{"compound": "NaCuS", "space_group": "P4/nmm, #129", "system": "+2% biaxial strain in the (001) plane", "method": "hybrid DFT (HSE06)", "computed E_gap [eV]": 1.62}
{"compound": "rock-salt BaO", "space_group": "Fm-3m", "method": "DFT (r2SCAN)", "E_f [eV atom⁻¹]": -2.81, "measured": "formation enthalpy -553.5 kJ/mol"}
{"compound": "cadmoselite (cadmium(II) selenide)", "method": "PBE+D3(BJ)", "computed E_gap [eV]": 0.63, "measured": "band gap 1.8 eV (295 K)"}
{"compound": "Rb₂ThB₆O₁₂", "space_group": "R3̄, #148", "method": "r²SCAN+rVV10", "atomic volume [Å³ per atom]": 13.4}